Computed values

## Cs8PaO6 (R-3)
r2SCAN+rVV10 results
magnetic moment per formula unit: 0.71 μB

## KLiSc2Se4 (Cmcm)
r2SCAN+rVV10 results
net magnetic moment: 0.00 μB per formula unit